DFT results

With DFT-r2SCAN, we obtain for monoclinic BaSr₃Eu₂Mg₂Si₄O₁₆ (space group P2/c) a mean atomic volume of 12.9 Å³/atom. Calculations on HoCoGa5 (space group P4/mmm) with DFT-r2SCAN yield an Im ε_inter at ħω = 0.5 eV of 35, an Im ε_inter at ħω = 0.75 eV of 33, an Im ε_inter at ħω = 1 eV of 28, an Im ε_inter at ħω = 1.25 eV of 25, an Im ε_inter at ħω = 1.5 eV of 23 and an Im ε_inter at ħω = 2 eV of 23. Calculations on holes in monoclinic ZnBe₂Se₃ (space group Cc) with r²SCAN + spin-orbit coupling yield a maximum S²σ/τ at 300 K of 7.4 ×10¹⁰ W/(m K² s), a maximum S²σ/τ at 600 K of 26 ×10¹⁰ W/(m K² s) and a maximum S²σ/τ at 900 K of 49 ×10¹⁰ W/(m K² s). With DFT-HSE06, we obtain for monoclinic CaWN₃ (space group C2/m) a theoretical smallest direct gap of 2.45 eV, a theoretical band gap including spin-orbit coupling of 2.36 eV and a theoretical direct band gap with SOC of 2.46 eV.